DFT results

With r2SCAN with spin–orbit coupling, we obtain for TiRuSi (Pnma) (remark: The undoped crystal's own electrons and holes change the coefficient by 10 μV/K or more up to 10²¹ per cm³ at 300 K, up to 10²¹ at 600 K and up to 10²¹ at 900 K, and the second set's often at heavier doping and lower temperature too. Those values, of which some even have their sign reversed, hang on the overlap, and on giving electrons and holes the same relaxation time. HSE06 gives these bands no gap) a undoped conductivity over relaxation time (c, 300 K) of 45 ×10¹⁸ per Ω m s, a undoped conductivity over relaxation time (c, 600 K) of 49 ×10¹⁸ per Ω m s and a undoped conductivity over relaxation time (c, 900 K) of 58 ×10¹⁸ per Ω m s. Calculations on W2NiPt (I4/mmm) with mBEEF (remark: doubtful: it includes the strain energy of another functional's geometry) yield an energy of formation of -0.07 eV per atom. With GGA-PBEsol, we obtain for In2B2O4SeS (Cm) an energy of formation of -1.60 eV per atom. Calculations on WMo2Se2Te4 (P3m1) with rVV10 (remark: without LO-TO splitting) yield a top optical phonon of 277 cm⁻¹. Calculations on ordered Mg0.25Cd0.75Te (P-43m) with HSE06 with spin–orbit coupling yield a undoped Seebeck coefficient with scattering by density of states (900 K) of -943 μV/K. With r²SCAN, we obtain for the (140) face of CoPd5Ge2Si (Amm2) a surface energy of 1.41 J/m². Calculations on the point defect N_{P} in BaP3 (C2/m) (8j, frac. coords. 0.08 0.27 0.71) with r2SCAN+rVV10 with HSE06 band edges yield an emission width at 300 K (electron capture at charge +1) of 0.34 eV. With r2SCAN with spin–orbit coupling, we obtain for C10H12I2N2 (P-1) a valence spin splitting of 0.00 meV, a valence spin splitting coefficient α of 0.00 eV Å, a conduction spin splitting of 0.00 meV and a conduction spin splitting coefficient α of 0.00 eV Å.